DFT results

According to r²SCAN+rVV10, CsNa2GdBr6 [R3] has a magnetic polarization J of 0.24 T.

At the r²SCAN level, Ni2PtZn [P4/mmm] shows a magnetic polarization J of 0.33 T and a degree of spin polarisation at the Fermi energy of -60 %.

At the r²SCAN level, Ba6NiRh [R-3] shows a magnetic polarization J of 0.032 T and a degree of spin polarisation at the Fermi energy of -8 %.

At the r²SCAN+U level, K3MnRe2O9 [P-3m1] shows a magnetic polarization J of 0.25 T and a degree of spin polarisation at the Fermi energy of -97 %.

According to r²SCAN+rVV10, La2ZnP [Cmcm] has a magnetic polarization J of 0.068 T and a degree of spin polarisation at the Fermi energy of 26 %.

According to r²SCAN, Na3BeO3 [P21/c] has a magnetic polarization J of 0.15 T.

At the r²SCAN level, NiRhVS4 [Imma] shows a magnetic polarization J of 0.022 T and a degree of spin polarisation at the Fermi energy of 40 %.

At the r²SCAN level, YHfRh [C2/m] shows a magnetic polarization J of 0.064 T and a degree of spin polarisation at the Fermi energy of 5 %.